We ran r²SCAN on La5Au4Zn (space group P4/mmm) and found that its energy above hull (E$_{hull}$) is 49 meV atom⁻¹, its E$_{coh}$ is 4.22 eV atom⁻¹, its DOS at the Fermi level is 0.78 per eV per atom, its γ$_{band}$ is 18.5 mJ/(mol K²), its D$_{calc}$ is 9.61 g/cc and its formation energy E$_{f}$ calculated with spin–orbit coupling (SOC) is -0.750 eV atom⁻¹.
When Sc$_{2}$Ti$_{4}$Zn$_{3}$N$_{3}$ (space group C2/c) is calculated with r²SCAN, the energy above hull (E$_{hull}$) is 0.0 meV atom⁻¹, the E$_{coh}$ is 5.02 eV atom⁻¹, the DOS at the Fermi level is 0.34 per eV per atom, the γ$_{band}$ is 9.7 mJ/(mol K²) and the D$_{calc}$ is 5.30 g/cc.
When Er3Os (space group Pnma) is calculated with r²SCAN (remark: 4f levels left out), the energy above hull (E$_{hull}$) is 0.0 meV atom⁻¹, the DOS at the Fermi level is 0.62 per eV per atom, the γ$_{band}$ is 5.80 mJ/(mol K²), the D$_{calc}$ is 11.32 g/cc and the formation energy E$_{f}$ calculated with spin–orbit coupling (SOC) is -0.348 eV atom⁻¹.
When LaCoC$_{2}$ (space group P4$_{1}$) is calculated with r²SCAN, the energy above hull (E$_{hull}$) is 0.0 meV atom⁻¹, the E$_{coh}$ is 6.28 eV atom⁻¹, the DOS at the Fermi level is 0.07 per eV per atom, the γ$_{band}$ is 0.64 mJ/(mol K²) and the D$_{calc}$ is 6.83 g/cc.